Q: What does r²SCAN+rVV10 give for Ba8Pt3S (R-3m)?
A: The atomic volume is 45.2 A^3/atom.

Q: What does hybrid DFT (HSE06) give for ZnRuZr2 (P4/mmm, no. 123)?
A: The lowest optical phonon frequency at Γ (imaginary shown as negative) is 113.1 cm⁻¹.